Calculated properties

- Sc5GaAl2 (I4/mcm): DFT (r2SCAN) EFG V_zz (Ga) 0.16 ×10²¹ V/m², Ga-site field-gradient asymmetry parameter 0.00, absolute value of eQV_zz/h at the gallium nucleus 0.670 MHz, highest-frequency Ga NQR line 0.335 MHz, EFG V_zz (Al) -1.55 ×10²¹ V/m², Al-site field-gradient asymmetry parameter 0.53
- C24H32N2O4 (P-1, No. 2): r2SCAN+rVV10 EFG V_zz (N) -7.25 ×10²¹ V/m², N-site field-gradient asymmetry parameter 0.06, absolute value of eQV_zz/h at the nitrogen nucleus 3.58 MHz, highest-frequency N NQR line 2.74 MHz
- intermetallic BaAuZn2Ga (I4mm, No. 107): DFT (r2SCAN) EFG V_zz (Ba) 2.43 ×10²¹ V/m², Ba-site field-gradient asymmetry parameter 0.00, absolute value of eQV_zz/h at the barium nucleus 13.9 MHz, highest-frequency Ba NQR line 6.94 MHz, EFG V_zz (Zn) -2.72 ×10²¹ V/m², Zn-site field-gradient asymmetry parameter 0.64
- Zr5Ni2Rh (I4/mcm): DFT (r2SCAN) EFG V_zz (Ni) 5.50 ×10²¹ V/m², Ni-site field-gradient asymmetry parameter 0.40, absolute value of eQV_zz/h at the nickel nucleus 21.5 MHz, highest-frequency Ni NQR line 11.0 MHz, EFG V_zz (Rh) -4.80 ×10²¹ V/m², Rh-site field-gradient asymmetry parameter 0.00
- CuPO3 (C2/m): DFT (r2SCAN) EFG V_zz (Cu) -6.01 ×10²¹ V/m², Cu-site field-gradient asymmetry parameter 0.13, absolute value of eQV_zz/h at the copper nucleus 32.0 MHz, highest-frequency Cu NQR line 16.0 MHz, EFG V_zz (P) -5.87 ×10²¹ V/m², P-site field-gradient asymmetry parameter 0.98
- Li2CmMo4PoO16 (P-4, No. 81): DFT (r2SCAN) EFG V_zz (Li) -0.014 ×10²¹ V/m², Li-site field-gradient asymmetry parameter 0.48, absolute value of eQV_zz/h at the lithium nucleus 0.013 MHz, highest-frequency Li NQR line 0.007 MHz, EFG V_zz (Po) 28.6 ×10²¹ V/m², Po-site field-gradient asymmetry parameter 0.21
- C12H10MgO5S (C2/c, No. 15): r2SCAN+rVV10 EFG V_zz (Mg) 0.70 ×10²¹ V/m², Mg-site field-gradient asymmetry parameter 0.48, absolute value of eQV_zz/h at the magnesium nucleus 3.35 MHz, highest-frequency Mg NQR line 0.965 MHz, EFG V_zz (S) -2.71 ×10²¹ V/m², S-site field-gradient asymmetry parameter 0.70
- K2CrCl5·H2O (Pnma, No. 62): r2SCAN+U EFG V_zz (K) 0.95 ×10²¹ V/m², K-site field-gradient asymmetry parameter 0.19, absolute value of eQV_zz/h at the potassium nucleus 1.39 MHz, highest-frequency K NQR line 0.699 MHz, EFG V_zz (Cr) -1.21 ×10²¹ V/m², Cr-site field-gradient asymmetry parameter 0.85
- intermetallic ScAgAl (P-6m2, No. 187): DFT (r2SCAN) EFG V_zz (Sc) -2.29 ×10²¹ V/m², Sc-site field-gradient asymmetry parameter 0.00, absolute value of eQV_zz/h at the scandium nucleus 12.2 MHz, highest-frequency Sc NQR line 2.61 MHz, EFG V_zz (Ag) 12.1 ×10²¹ V/m², Ag-site field-gradient asymmetry parameter 0.00
- strontium platinum gallium phosphide Sr2Pt7GaP3 (I-4m2, No. 119): DFT (r2SCAN) EFG V_zz (Sr) 1.79 ×10²¹ V/m², Sr-site field-gradient asymmetry parameter 0.82, absolute value of eQV_zz/h at the strontium nucleus 13.2 MHz, highest-frequency Sr NQR line 2.08 MHz, EFG V_zz (Ga) -0.52 ×10²¹ V/m², Ga-site field-gradient asymmetry parameter 0.00
- rubidium lithium zinc fluoride Rb3LiZn2F8 (P-3m1, No. 164): DFT (r2SCAN) EFG V_zz (Li) -0.063 ×10²¹ V/m², Li-site field-gradient asymmetry parameter 0.00, absolute value of eQV_zz/h at the lithium nucleus 0.061 MHz, highest-frequency Li NQR line 0.031 MHz, EFG V_zz (Zn) -4.00 ×10²¹ V/m², Zn-site field-gradient asymmetry parameter 0.00
- lanthanum copper oxide LaCuO3 (Pm-3m, No. 221): DFT (r2SCAN) EFG V_zz (La) 0.00 ×10²¹ V/m², EFG V_zz (O) 11.9 ×10²¹ V/m², O-site field-gradient asymmetry parameter 0.00, absolute value of eQV_zz/h at the oxygen nucleus 7.36 MHz, highest-frequency O NQR line 2.21 MHz